Calculated properties

## Pd5 V1 Zn1 [P4/mmm]
PBEsol results
unit cell volume: 103.9 Å³
number of formula units Z: 1

## LiMnFeF6 [P312]
r2SCAN+U results
unit cell volume: 101.4 Å³
number of formula units Z: 1

## Ge1 Pd1 Ti1 [Pnma]
LDA results
cell volume: 177.3 Å³
number of formula units Z: 4

## Mo1 O12 Rb6 W2 [C2/m]
r2SCAN results
unit cell volume (84 atoms): 1711 Å³

## Ru3 Zr5 [P4/mmm]
r2SCAN+SOC results
cell volume V: 148.8 Å³
number of formula units Z: 1

## Co1 Si1 Tb1 [Pnma]
r2SCAN results
unit cell volume: 200.2 Å³
number of atoms in the cell: 12

## N2 O3 Zr3 [Cmcm]
r2SCAN results
unit cell volume: 458.7 Å³
number of atoms in the cell: 32

## S4 Si1 Sr2 [P21/m]
r2SCAN results
unit cell volume: 345.0 Å³
number of formula units Z: 2

## Ga2 N1 P1 [P-4m2]
LDA results
unit cell volume (Z = 1): 59.99 Å³
volume per atom: 15.00 Å³

## As2 S1 Te2 [C2/m]
LDA results
conventional cell volume (Z = 4): 492.2 Å³
volume per atom: 24.61 Å³

## Ca1 Sc1 Y2 [P4/mmm]
r2SCAN results
unit cell volume (Z = 1): 134.6 Å³

## Cs2 F4 Hg1 [I4/mmm]
HSE06 results
volume of the conventional unit cell: 320.5 Å³
number of atoms in the cell: 14

## Al3 P1 Sb2 [P3m1]
PBEsol results
unit cell volume: 314.1 Å³
number of atoms in the cell: 12

## Ba3 F10 Sr2 [R-3m]
PBEsol results
unit cell volume (hexagonal axes): 806.9 Å³
number of atoms in the cell: 45
volume per atom: 17.93 Å³

## Ba3CrTi2O9 [C2/m]
r2SCAN+U results
unit cell volume (Z = 2): 376.5 Å³
volume per atom: 12.55 Å³

## t-tellurium
PBE+D3 results
cell volume: 100.1 Å³
number of atoms in the cell: 3

## Br1 Hg2 P1 [R3m]
PBE results
unit cell volume (hexagonal axes, 12 atoms): 380.5 Å³

## calcium digermanide (CaGe2) [P-3m1]
PET-OMat-S (machine-learned potential) results
conventional cell volume: 70.97 Å³
number of atoms in the cell: 3
volume per atom: 23.66 Å³

## Al2 C2 Hf3 Ta1 [P-3m1]
vdW-DF2 results
cell volume (16 atoms): 268.7 Å³

## Cd1 Sc2 Zn5 [Amm2]
PBEsol results
volume of the unit cell: 266.7 Å³
number of formula units Z: 2

## C6 Y1 [Pm-3m]
PBEsol results
cell volume V (Z = 1): 62.23 Å³

## aluminum niobate (AlNbO4) [Cmc21]
PBE results
conventional cell volume: 295.4 Å³
number of formula units Z: 4

## Ge4 Pt4 U3 [Immm]
r2SCAN results
unit cell volume: 420.6 Å³
number of atoms in the cell: 22

## CaCo2As2 [I4/mmm]
MACE-MPA-0 (machine-learned potential) results
cell volume: 165.5 Å³
number of atoms in the cell: 10
volume per atom: 16.55 Å³

## Bi1 Ca3 N1 Sb1 Sc1 [C2/c]
PBEsol results
volume of the conventional unit cell: 672.4 Å³
number of atoms in the cell: 28

## Cu1 Fe2 Na3 O6 [C2/m]
r2SCAN+U results
unit cell volume (24 atoms): 257.0 Å³

## Ni1 Ru1 [R-3m]
PBEsol results
volume of the unit cell (hexagonal axes): 72.15 Å³
number of formula units Z: 3

## S8 Sn1 Ti1 W1 Zr1 [P-1]
r2SCAN results
cell volume V: 266.1 Å³
number of formula units Z: 1

## Au1 Ba2 S5 U1 [Cmc21]
r2SCAN+rVV10 results
unit cell volume (36 atoms): 928.1 Å³

## Sc4AuAsSe2 [P2/m]
r2SCAN results
conventional cell volume (Z = 1): 166.5 Å³
volume per atom: 20.81 Å³

## Al1 Fe3 Ge1 [R-3m]
r2SCAN results
volume of the conventional unit cell (hexagonal axes, Z = 6): 410.7 Å³
volume per atom: 13.69 Å³

## As1 Cu3 Se4 [I-42m]
r2SCAN results
cell volume V: 342.4 Å³
number of atoms in the cell: 16